Calculated properties

Within r²SCAN with spin–orbit coupling, C22H20Mn2N4O12P2 (P-1, triclinic) is found to have a MAE density of 0.017 MJ/m³ and a MCA energy of 0.035 meV per magnetic atom.
ZrMnGe2 (P4/nmm, tetragonal) was studied in r²SCAN with spin–orbit coupling, where its MAE density equals 0.78 MJ/m³ and its MCA energy equals 0.34 meV per magnetic atom.
V3Fe8Al (P3m1, trigonal) was studied in r²SCAN with spin–orbit coupling, where its MAE density equals -0.33 MJ/m³ and its spin-only magnetisation equals 0.89 T.
Mo2FeNi3 (P63/mmc, hexagonal) was studied in r²SCAN with spin–orbit coupling, where its MAE density equals -1.96 MJ/m³, its MCA energy equals -0.23 meV per magnetic atom and its spin-only magnetisation equals 0.91 T.
Within r²SCAN with spin–orbit coupling, ScCoSb (P-62m, hexagonal) is found to have a MAE density of -0.41 MJ/m³ and a MCA energy of -0.14 meV per magnetic atom.
LaFe2AsN (Cmcm) was studied in r²SCAN with spin–orbit coupling, where its MAE density equals 0.81 MJ/m³ and its MCA energy equals 0.20 meV per magnetic atom.
Ag3MnCr2Se6 (C2/m, monoclinic) was studied in r²SCAN with spin–orbit coupling, where its MAE density equals 0.19 MJ/m³, its MCA energy equals 0.096 meV per magnetic atom, its dimensionless magnetic hardness (κ) equals 1.01, its theoretical limit of the magnetic energy product (BH)_max equals 47 kJ/m³ and its spin-only magnetisation equals 0.49 T.
Within r²SCAN with spin–orbit coupling, Mg2MnPt9 (P4/mmm, tetragonal) is found to have a MAE density of -0.63 MJ/m³, a MCA energy of -0.72 meV per magnetic atom and a spin-only magnetisation of 0.26 T.
Ba2MnTiO6 (Fm-3m) was studied in r²SCAN with spin–orbit coupling, where its MAE density equals -0.030 MJ/m³ and its MCA energy equals -0.023 meV per magnetic atom.
V5Mn4Fe (P4/mmm, tetragonal) was studied in r²SCAN with spin–orbit coupling, where its MAE density equals 0.15 MJ/m³, its MCA energy equals 0.012 meV per magnetic atom and its spin-only magnetisation equals 0.14 T.
Within r²SCAN with spin–orbit coupling, KFe2Se3 (Cmcm) is found to have a MAE density of 0.16 MJ/m³ and a MCA energy of 0.079 meV per magnetic atom.
CoPt6Zn (P4/mmm, tetragonal) was studied in r²SCAN with spin–orbit coupling, where its MAE density equals 3.29 MJ/m³, its MCA energy equals 2.4 meV per magnetic atom, its magnetic anisotropy field HK equals 27 T, its dimensionless magnetic hardness (κ) equals 6.62, its theoretical limit of the magnetic energy product (BH)_max equals 19 kJ/m³ and its spin-only magnetisation equals 0.31 T.
C16H28Cl6MnN4 (P-1, triclinic) was studied in r²SCAN with spin–orbit coupling, where its MAE density equals 0.0039 MJ/m³, its MCA energy equals 0.014 meV per magnetic atom and its spin-only magnetisation equals 0.10 T.
Within r²SCAN with spin–orbit coupling, Co2NiPd6 (C2/m, monoclinic) is found to have a MAE density of 2.08 MJ/m³, a MCA energy of 0.54 meV per magnetic atom, a magnetic anisotropy field HK of 7.8 T, a dimensionless magnetic hardness (κ) of 2.40, a theoretical limit of the magnetic energy product (BH)_max of 90 kJ/m³ and a spin-only magnetisation of 0.67 T.
Na2Cr2VSe6 (C2/m, monoclinic) was studied in r²SCAN with spin–orbit coupling, where its MAE density equals 0.087 MJ/m³, its MCA energy equals 0.044 meV per magnetic atom and its spin-only magnetisation equals 0.34 T.
Within r²SCAN with spin–orbit coupling, FePt5Ga2 (Cmmm, orthorhombic) is found to have a MAE density of 0.81 MJ/m³.